At the r²SCAN+rVV10 level, tetragonal BaAuSe2 [P4mm] shows an average partial charge on barium by Bader partitioning of 1.47 e, an average partial charge on gold by Bader partitioning of 0.04 e and an average partial charge on selenium by Bader partitioning of -0.75 e.

At the MACE-MPA-0+D3(BJ) (machine-learned potential) level, tetragonal CaAg2SnS4 [I-42m] (remark: doubtful: it relaxed to a cell whose proportions differ from the given one's by over 8%) shows a volume of 24.7 Å3/atom.